Calculated properties

formula, symmetry, system, functional, remark, result
rock-salt yttrium nitride, -, -, r2SCAN, -, elastic constant (C11) 336 GPa; elastic constant (C12) 86.5 GPa; elastic constant (C44) 132 GPa
4H-silicon carbide, -, substitutional Ge on the Si site complexed with substitutional Ti on the Si site (Ge_Si–Ti_Si), HSE06, -, binding energy (positive if they attract) (Fermi level at the valence band's top) -0.02 eV; binding energy (positive if they attract) (Fermi level at mid-gap) -0.02 eV; binding energy (positive if they attract) (Fermi level at the conduction band's bottom) -0.04 eV; binding energy (positive if they attract) (between neutral defects) -0.02 eV
CaYNi4Sn2, #187, -, r2SCAN, -, field gradient Vzz (Ca) -2.87 ×10²¹ V/m²; field gradient's asymmetry (Ca) 0.00; quadrupole coupling size (Ca) 2.83 MHz; highest NQR line (Ca) 0.607 MHz; field gradient Vzz (Y) -6.14 ×10²¹ V/m²; field gradient's asymmetry (Y) 0.00
P63/mmc Mg(0001) on I41/amd CaCrO4(100), -, -, r²SCAN+rVV10, this method failed a lab check: work of separation, work of separation 2.64 J/m²